Computed values

r2SCAN+rVV10 gives RbLi2Bi2SbTe3Se3 in #12 a magnetic moment of 0.00 μB per formula unit.